Q: What does PET-OMAD-S (machine-learned potential) give for monoclinic W-Mo compound WMo (space group P2_1/m)?
A: The volume of the conventional unit cell is 62.11 Å³ and the number of formula units Z is 2.

Q: What does HSEsol give for monoclinic Hf3SnO2 (hafnium tin oxide) (space group C2/m)?
A: The cell volume (Z = 4) is 370.7 Å³.

Q: What does vdW-DF3-opt2 give for monoclinic Cs2N2Cl (space group C2/m)?
A: The unit-cell volume is 312.0 Å³, the number of atoms in the cell is 10 and the volume per atom is 31.20 Å³.

Task: estimate the PBEsol result for rhombohedral Hg2Cd2Se3Te (space group R3m).
Answer: conventional cell volume (hexagonal axes) 719.4 Å³ and number of formula units Z 3

Task: estimate the r²SCAN result for Ti3GeC2 MAX phase.
Answer: conventional cell volume (Z = 2) 147.2 Å³

Task: estimate the r²SCAN result for Na4SiO4 (space group Fddd).
Answer: volume of the conventional unit cell 938.2 Å³, number of formula units Z 8 and volume per atom 13.03 Å³

Task: estimate the HSEsol result for tetragonal EuSe2 (europium selenide) (space group I4/mcm).
Answer: cell volume (Z = 4) 309.5 Å³

Q: What does r2SCAN+D3(BJ)-ATM give for monoclinic HfSnS4 (hafnium tin sulfide) (space group P2/m)?
A: The unit-cell volume (Z = 1) is 138.6 Å³.

Task: estimate the SevenNet-0 (machine-learned potential) result for tetragonal YNbO4 (yttrium niobium oxide) (space group P4/nbm).
Answer: unit-cell volume (12 atoms) 151.4 Å³

Task: estimate the r²SCAN result for cubic Ta4Si3O16 (space group I-43m).
Answer: conventional cell volume (46 atoms) 528.1 Å³

Task: estimate the HSE06 result for Rb2PdBr4 (space group I4/mmm).
Answer: unit cell volume 548.0 Å³ and number of atoms in the cell 14

Q: What does MACE-MPA-0 (machine-learned potential) give for orthorhombic CuCdSn2O4 (copper cadmium tin oxide) (space group Amm2) (remark: doubtful: it relaxed to a cell whose proportions differ from the given one's by over 8%)?
A: The cell volume (16 atoms) is 295.8 Å³.

Task: estimate the rVV10 result for Sb2TeSeBr2 (space group Pm).
Answer: unit cell volume 194.0 Å³ and number of atoms in the cell 6

Task: estimate the PBEsol result for Cs2ThBr3Cl2I (space group Fmm2).
Answer: unit cell volume 1396 Å³ and number of formula units Z 4

Task: estimate the r²SCAN result for CuYTe2 (space group R3m).
Answer: cell volume V (hexagonal axes) 402.9 Å³ and number of atoms in the cell 12

Q: What does r²SCAN give for monoclinic Na3Ca2RhO6 (sodium calcium rhodium oxide) (space group C2/m)?
A: The cell volume is 299.3 Å³ and the number of atoms in the cell is 24.